Simulation summary

| compound | space group | method | remark | result |
|---|---|---|---|---|
| monoclinic KSbS2 | C2/c, #15 | r²SCAN | - | volume of the unit cell 477.6 Å³; number of formula units Z 4; volume per atom 29.85 Å³ |
| rhombohedral tricobalt tellurate | R-3, #148 | CHGNet 0.3.0 (machine-learned potential) | doubtful: it relaxed to a cell whose proportions differ from the given one's by over 8% | volume of the conventional unit cell (hexagonal axes) 694.8 Å³; number of atoms in the cell 60; volume per atom 11.58 Å³ |
| trigonal TiSn3Se8 | P-3m1, #164 | PBE+D3(BJ) | - | volume of the unit cell 292.7 Å³; number of atoms in the cell 12 |
| delafossite cuprous ferrite | R-3m, #166 | PET-OMat-S (machine-learned potential) | - | volume of the conventional unit cell (hexagonal axes, Z = 3) 141.1 Å³ |
| monoclinic Pd4AgO8 | C2/m, #12 | r²SCAN | - | cell volume V (Z = 2) 359.0 Å³; volume per atom 13.81 Å³ |
| chalcopyrite magnesium silicon arsenide | - | PBEsol | - | unit cell volume (Z = 4) 374.1 Å³ |
| MgZn2S3 | Cmc21 | r2SCAN+rVV10 | - | volume of the unit cell 489.4 Å³; number of atoms in the cell 24; volume per atom 20.39 Å³ |
| trigonal As3Se2S | P-3m1, #164 | LDA | - | unit cell volume (6 atoms) 122.8 Å³; volume per atom 20.46 Å³ |
| Ni2TiSi | Fm-3m | PBE | - | unit cell volume 194.7 Å³; number of atoms in the cell 16 |
| rhombohedral Si3Ge3N8 | R-3m, #166 | LDA | - | cell volume (hexagonal axes) 372.8 Å³; number of formula units Z 3 |
| NiCu5 | C2/m | PET-OMat-S (machine-learned potential) | - | unit cell volume 138.9 Å³; number of atoms in the cell 12 |
| tetragonal K2CdSiSe4 | I-42m, #121 | PET-OMAD-S (machine-learned potential) | - | unit-cell volume 502.7 Å³; number of atoms in the cell 16; volume per atom 31.42 Å³ |